First-principles data

crystal & space group & theory & remark & formation energy [eV/atom] \\
\hline
Nb2S5 & C2/m, no. 12 & HSE & doubtful: it includes the strain energy of another functional's geometry & -0.71 \\